Computed values

We ran GGA-PBEsol on Ru4CoPtAl6 in P4/mmm (-1% biaxial strain in the (001) plane) and found that its volume is 12.9 Å³ per atom.
When Ba<sub>7</sub>SrTi<sub>8</sub>O<sub>24</sub> in I4mm is calculated with derived from DFT (r²SCAN), the band gap of the r2SCAN run from which G0W0 starts is 2.28 eV.
We ran r²SCAN on Sc<sub>4</sub>C<sub>5</sub>(100) in Pbam (Sc termination above C) and found that its tensile surface stress averaged over directions is -0.7 N/m.
When YCu in Cmcm is calculated with r²SCAN, the width of hyperbolic range is 0.00 eV and the mean interband ε2 from 800 to 2500 nm is 41.
When SrPt<sub>2</sub>Ga<sub>4</sub> in Pnma is calculated with r²SCAN, the field gradient Vzz (Sr) is 3.33 ×10²¹ V/m², the field gradient's asymmetry (Sr) is 0.75, the quadrupole coupling size (Sr) is 24.6 MHz and the highest NQR line (Sr) is 3.90 MHz.
We ran r²SCAN on TiNb in P2<sub>1</sub>/m and found that its states at the Fermi level is 1.43 per eV per atom.
We ran r²SCAN on SrCu<sub>2</sub>GeS<sub>4</sub> in C2 and found that its energy above hull is 38 meV/atom, its cohesive energy is 4.07 eV/atom and its density is 4.07 g/cm³. Measurements on SrCu2GeS4 (trigonal) find a density of 4 g/cm³ (directly measured density).
When Zr<sub>2</sub>TaAlB<sub>8</sub> in P6/mmm is calculated with r²SCAN, the states at the Fermi level per eV per atom of its element (Zr 4d) is 0.50, the states at the Fermi level per eV per atom of its element (Ta 5d) is 0.46, the states at the Fermi level per eV per atom of its element (Al 3p) is 0.021 and the states at the Fermi level per eV per atom of its element (B 2p) is 0.081.